First-principles data

| Formula | Symmetry | Case | Functional | Remark | Result |
|---|---|---|---|---|---|
| baddeleyite-type HfO2 | - | In–Al complex (InHf–AlHf) | HSE | the host may rearrange around Al_Hf–In_Hf(+1); a lower state of Al_Hf–In_Hf(+1) may be missing; shallow levels aren't counted | highest stable charge 1 e |
| diamond cubic Si | Fd-3m | O–H complex (O_i–H_i) | HSE | shallow levels aren't counted | highest stable charge 1 e; lowest stable charge -1 e |